First-principles data

Task: estimate the r2SCAN meta-GGA result for Zr4InSbN2 [P-6m2].
Answer: N(E_F) including spin-orbit coupling 0.52 per eV per atom

Q: What does r2SCAN meta-GGA give for SrCaPt2Zn2 [P-3m1]?
A: The N(E_F) including spin-orbit coupling is 0.36 per eV per atom.